First-principles data

formula; symmetry; theory; remark; result
cesium hydride; Pm3̄m, cubic; r2SCAN+rVV10; -; magnetic moment 0.00 μB/formula unit
Cs3FeF5; P4/mbm; PBE+U; another spin order may be lower; net moment 4.00 μB/formula unit
dichromium nitride; P3̄1m, trigonal; DFT-PBEsol; -; total spin moment 0.00 μB per formula unit
NiFe; P6̄m2, hexagonal; DFT-PBE; -; magnetic moment per formula unit 3.24 μB
La₂TiAu₄O₂; Cmce, orthorhombic; DFT (r2SCAN); -; net magnetic moment 0.00 μB/formula unit
inverse trirutile WV₂O₆; -; hybrid DFT (HSE06); other calculations of this phase find no net moment; total spin moment per formula unit 4.00 μB
KSrRuO₄; Cmcm, orthorhombic; DFT (r2SCAN); -; magnetic moment 0.00 μB/formula unit
Mn₅Ni₄Zn₃O₁₆; P4̄m2, tetragonal; PBE+U; another spin order may be lower; net moment per formula unit 25.00 μB